Crystal & Symmetry & Method & Result \\
\hline
Sc2CuAg & P4/mmm & DFT (r2SCAN) & n(Sc 3d) per atom summed over filled states 1.9; centroid of the occupied Sc 3d PDOS (EF = 0) -1.76 eV; n(Cu 3d) per atom summed over filled states 9.7; centroid of the occupied Cu 3d PDOS (EF = 0) -3.14 eV; n(Ag 4d) per atom summed over filled states 9.7; centroid of the occupied Ag 4d PDOS (EF = 0) -5.60 eV \\
BaZnAm2O5 & I4/mcm & DFT (r2SCAN) & n(Ba 5p) per atom summed over filled states 5.9; centre of gravity of the occupied Ba 5p states with respect to the top of the valence band -12.63 eV; n(Zn 3d) per atom summed over filled states 9.9; centre of gravity of the occupied Zn 3d states with respect to the top of the valence band -6.69 eV; n(Am 6d) per atom summed over filled states 1.2; centre of gravity of the occupied Am 6d states with respect to the top of the valence band -4.19 eV \\
SrAuAs & P6_3/mmc & DFT (r2SCAN) & n(Au 5d) per atom summed over filled states 9.7; centroid of the occupied Au 5d PDOS (EF = 0) -5.37 eV; n(As 4s) per atom summed over filled states 1.8; centroid of the occupied As 4s PDOS (EF = 0) -11.59 eV; n(As 4p) per atom summed over filled states 4.4; centroid of the occupied As 4p PDOS (EF = 0) -3.37 eV \\
ScNiIn & Pmma & DFT (r2SCAN) & n(In 5p) per atom summed over filled states 2.5; centroid of the occupied In 5p PDOS (EF = 0) -2.76 eV \\
Lu6Ni2Ga & Immm & DFT (r2SCAN) & n(Ga 4s) per atom summed over filled states 1.1; centroid of the occupied Ga 4s PDOS (EF = 0) -6.44 eV; n(Ga 4p) per atom summed over filled states 2.6; centroid of the occupied Ga 4p PDOS (EF = 0) -2.05 eV \\
Sr3Y2Ge3O12 & Ia-3d & DFT (r2SCAN) & n(O 2p) per atom summed over filled states 5.1; centre of gravity of the occupied O 2p states with respect to the top of the valence band -1.53 eV \\
EuHfGe2O7 & C2 & DFT (r2SCAN) & n(Eu 5d) per atom summed over filled states 0.8; centroid of the occupied Eu 5d PDOS (EF = 0) -6.79 eV; centroid of the occupied Eu 4f PDOS (EF = 0) -0.11 eV; n(Hf 5d) per atom summed over filled states 1.6; centroid of the occupied Hf 5d PDOS (EF = 0) -7.49 eV \\
BaYFe4O7 & C2 & r2SCAN+U & n(Ba 5p) per atom summed over filled states 5.9; centre of gravity of the occupied Ba 5p states with respect to the top of the valence band -12.85 eV; n(Y 4d) per atom summed over filled states 1.2; centre of gravity of the occupied Y 4d states with respect to the top of the valence band -4.42 eV; n(Fe 3d) per atom summed over filled states 6.1; centre of gravity of the occupied Fe 3d states with respect to the top of the valence band -4.64 eV \\